Calculations on the point defect S_O (site 2 of 3) in monoclinic BaSrRhO3 (space group C2/m, monoclinic) (sublattice concentration 1/18) with vdW-DF2 yield a DOS within ~0.4 eV of EF of 0.438 states/eV per atom.

With LDA, we obtain for Zn substituting for In (4-fold site) in In2Ga2N3As (space group R3m) (1 in 8) a DOS within ~0.4 eV of EF of 0.068 states/eV per atom.

With HSE06, we obtain for Mg8Cu2AlZn (space group P422) (-0.5% uniaxial strain along [001]) a DOS within ~0.4 eV of EF of 0.317 states/eV per atom.

Calculations on a neutral Ca vacancy in Ca2HfIr3 (space group P63/mmc) (36-atom cell) with TM yield a DOS within ~0.4 eV of EF of 0.610 states/eV per atom.

Calculations on phi-AgIn2 (space group I4/mcm, tetragonal) with HSE06 yield a DOS within ~0.4 eV of EF of 0.350 states/eV per atom.

With rMS-RPBEl, we obtain for Zr5PtFe4 (space group P4/mmm) (spins ferromagnetic) a DOS within ~0.4 eV of EF of 0.666 states/eV per atom, a spin polarization near the Fermi level of 22.40 % and a largest atomic spin magnetic moment of 1.323 μB.

With BEEF-vdW, we obtain for trigonal La6Co2Pd (space group P-31c, trigonal) a DOS within ~0.4 eV of EF of 1.214 states/eV per atom and a relative energy taking the P-31m atomic ordering with 67% unlike-species pairs as zero of -3.133 meV atom⁻¹.

With PBEsol, we obtain for orthorhombic Ag2HgSnSe2Te2 (space group Fmm2, orthorhombic) a DOS within ~0.4 eV of EF of 0.166 states/eV per atom.